First-principles data

SrCa5Ag6 (P2/m, no. 10), neutral V(Ca) (site 2 of 3), 24-atom simulation cell by PBEsol => density of states within about 0.4 eV of the Fermi level 0.605 states/eV per atom
Na2BeCl4 (Pnma, no. 62) by r²SCAN => field gradient Vzz (Be) -0.051 ×10²¹ V/m², field gradient's asymmetry (Be) 0.64, quadrupole coupling size (Be) 0.066 MHz, highest NQR line (Be) 0.035 MHz
C16H12CoN2O4 (Cc, no. 9) by HSE06 => calculated band gap 2.96 eV
TiPd5P (P4/mmm) by r²SCAN => states at the Fermi level per eV per atom of its element (Ti 3d) 1.07, states at the Fermi level per eV per atom of its element (Pd 4d) 0.25, states at the Fermi level per eV per atom of its element (P 3p) 0.44
Li2ScSbSe4 (P2/m, no. 10) by r²SCAN => electrons per atom (filled shells, Sc 3d) 1.6, electrons per atom (filled shells, Sb 5s) 1.9, band centre from the valence band top (filled shells, Sb 5s) -8.31 eV, electrons per atom (filled shells, Sb 5p) 2.3, electrons per atom (filled shells, Se 4p) 4.8, band centre from the valence band top (filled shells, Se 4p) -2.80 eV
RaTiSi2O7 (P-1) by r²SCAN => energy of formation -3.20 eV per atom
ordered Cd0.75Zn0.25Br2 (R-3m, no. 166) by r2SCAN+rVV10 => mean Bader charge (Cd) 1.08 e, mean Bader charge (Zn) 1.09 e, mean Bader charge (Br) -0.54 e
TlCoMnCl6 (P1, no. 1) by r2SCAN+U+rVV10 => nearest neighbours (Mn–Cl) 2.32 Å, nearest neighbours (Co–Cl) 2.37 Å, nearest neighbours (Tl–Cl) 3.04 Å
Fr3Rb2IO6 (C2/m) by r²SCAN => quadrupole coupling size (I) 31.9 MHz, highest NQR line (I) 9.54 MHz
CaPbO3 (R-3, no. 148), fixed CaSnO3 cell by HSE06 => calculated band gap 3.44 eV
Ca2InVO6 (P2_1/c, no. 14) by r²SCAN => highest polar longitudinal frequency 729 cm-1
La3TaO7 (Cmmm, no. 65), electrons by r2SCAN + spin-orbit coupling => Seebeck coefficient at 600 K (doping 1e+18 per cm³) -680 μV/K, Seebeck coefficient at 600 K (doping 1e+19 per cm³) -482 μV/K, Seebeck coefficient at 600 K (doping 1e+20 per cm³) -285 μV/K, Seebeck coefficient at 600 K (doping 1e+21 per cm³) -99 μV/K
KZn2Cl5 (P2_1/m, no. 11) by r2SCAN + spin-orbit coupling => valence spin splitting 0.00 meV, valence spin splitting coefficient α 0.00 eV Å, conduction spin splitting 0.00 meV, conduction spin splitting coefficient α 0.00 eV Å
Sc2GaN3 (P-3m1, no. 164) by r²SCAN => volume 10.7 Å³ per atom
NbHfPt2S8 (C2/m) by rev-vdW-DF2 (remark: doubtful: it includes the strain energy of another functional's geometry) => energy of formation -0.99 eV per atom
chalcopyrite ZnSnN2 (I-42d), O on N's site, in equilibrium with the phases into which the crystal would decompose by r2SCAN with HSE06 band edges (remark: further charges may be stable) => formation energy with Fermi level at valence band top (charge +1) -0.94 eV
SiO2(001) (P4_12_12)/LiZnN(110) interface, coincidence cell 3 by r2SCAN+rVV10 => shortest distance across 1.71 Å
Cs2RbInP2 (Ibam, no. 72), Mg(In), at the chemical potential limit most favorable to the defect by r2SCAN+rVV10 with HSE06 band edges (remark: further charges may be stable) => formation energy with Fermi level at valence band top (charge +1) 1.27 eV, formation energy with Fermi level at valence band top (charge 0) 1.00 eV, formation energy with Fermi level at valence band top (charge -1) 1.50 eV
NbSbO4 (Pna21), at 600 K by r²SCAN => lattice thermal conductivity within one 100 nm grain (a) 1.6 W/(m K), lattice thermal conductivity within one 100 nm grain (b) 1.2 W/(m K), lattice thermal conductivity within one 100 nm grain (c) 1.5 W/(m K)
Mg2FeRuO6 (R3) by r2SCAN+U => elastic constant (C15) 5.4 GPa
Rb4CePu3S8 (R-3m, no. 166) by r2SCAN+rVV10 => electron mass (in the ab plane) 17 m_e
CsCa(NO2)3 (R3, no. 146), electrons by r2SCAN + spin-orbit coupling (remark: The electrons are so heavy that they may hop rather than move in bands, which the calculation assumes) => Seebeck coefficient at 900 K (doping 1e+18 per cm³) -856 μV/K, Seebeck coefficient at 900 K (doping 1e+19 per cm³) -658 μV/K, Seebeck coefficient at 900 K (doping 1e+20 per cm³) -460 μV/K, Seebeck coefficient at 900 K (doping 1e+21 per cm³) -260 μV/K
NiGaSn (F-43m, no. 216), (100) surface, spin-paired calculation by r²SCAN => surface energy 1.27 J/m²
NiCu2Al (P4/mmm, no. 123) by PBEsol+DMFT => largest lasting moment of a d shell in the paramagnet 0.062 μB, largest instantaneous moment of a d shell 0.944 μB, mass enhancement of the quasiparticles 1.161